SevenNet-l3i5 (machine-learned potential) gives Ga6NP4As (P3m1) a unit-cell volume of 235.7 Å³ and a number of atoms in the cell of 12.

DFT (PBE) gives TiMn$_{2}$ (P6$_{3}$/mmc) a unit cell volume of 151.6 Å³ and a number of atoms in the cell of 12.

r2SCAN+U predicts that Li$_{5}$Mo$_{3}$O$_{12}$ (P$\bar{1}$) has a volume of the conventional unit cell (Z = 2) of 570.0 Å³ and a volume per atom of 14.25 Å³.

PBE+D3(BJ) predicts that niobium disulphide (NbS$_{2}$) (P6$_{3}$mc) has a unit cell volume (Z = 2) of 111.2 Å³.

rVV10 gives LaPt (Cmcm) a unit-cell volume (Z = 4) of 210.7 Å³.

MACE-MPA-0 (machine-learned potential) gives Ba$_{3}$Ca$_{2}$SnS$_{6}$ (C2) a cell volume of 702.8 Å³ and a number of formula units Z of 2.

PET-OMat-S (machine-learned potential) gives InCuHfS$_{3}$ (P2$_{1}$/m) a unit-cell volume (Z = 2) of 267.3 Å³ and a volume per atom of 22.28 Å³.

PET-MAD-S 1.6 (machine-learned potential) predicts that zinc-blende ZnS (F-43m) has a unit cell volume of 156.6 Å³ and a number of formula units Z of 4.

r2SCAN meta-GGA gives rock salt mercuric telluride a volume of the conventional unit cell (8 atoms) of 226.3 Å³.

r2SCAN meta-GGA gives YSbTe (Pnma) a cell volume V of 342.4 Å³ and a number of atoms in the cell of 12.

DFT (PBEsol) predicts that NbNi$_{2}$Si$_{2}$ (I4/mmm) has a unit cell volume (10 atoms) of 126.6 Å³.

DFT (PBEsol) predicts that SrScIr2Ga2 (P-3m1) has a cell volume of 119.0 Å³ and a number of formula units Z of 1.